crystal, lab value, method, remark, result
R-3m LiCoO2(10-14) on Fd-3m Ge(100), -, r2SCAN+rVV10 with HSE06 band edges, -, valence-band offset (LiCoO2 minus Ge) -2.30 eV; conduction-band offset (LiCoO2 minus Ge) 1.28 eV
P-3m1 HfSe2(0001) deposited on R-3m RbLaO2(0001), -, r2SCAN+rVV10 with HSE06 band edges, -, valence-band offset (HfSe2 minus RbLaO2) -0.00992 eV; conduction-band offset (HfSe2 minus RbLaO2) -3.76 eV
Fd-3m Ge(110) deposited on F-43m ZnSe(110), the interface of Ge with ZnSe: valence band offset = 1.52 eV (Ge's edge is the higher), r2SCAN+rVV10, -, valence-band offset (Ge minus ZnSe) 1.36 eV
Ia-3 Y2O3(110) on I-42d CuAlS2(110), -, r2SCAN+rVV10 with HSE06 band edges, -, valence-band offset (Y2O3 minus CuAlS2) -2.80 eV; conduction-band offset (Y2O3 minus CuAlS2) -0.257 eV
F-43m HfPdSn(110) deposited on F-43m HoNiSb(110), -, r2SCAN+rVV10 with HSE06 band edges, 4f levels left out, valence-band offset (HfPdSn minus HoNiSb) 0.07 eV; conduction-band offset (HfPdSn minus HoNiSb) 0.24 eV
Fm-3m BaO(100) deposited on Fm-3m KCl(100), -, r2SCAN+rVV10 with HSE06 band edges, -, valence-band offset (BaO minus KCl) 3.02 eV; conduction-band offset (BaO minus KCl) -0.343 eV
"Pm-3m KMgF3(110) deposited on Fd-3m Ge(110), coincidence cell 2", -, r2SCAN+rVV10 with HSE06 band edges, -, valence-band offset (KMgF3 minus Ge) -7.03 eV; conduction-band offset (KMgF3 minus Ge) 2.09 eV
C2/m SrBi2O4(100) on Pnma YAlO3(001), -, r2SCAN+rVV10 with HSE06 band edges, -, valence-band offset (SrBi2O4 minus YAlO3) 0.595 eV; conduction-band offset (SrBi2O4 minus YAlO3) -3.23 eV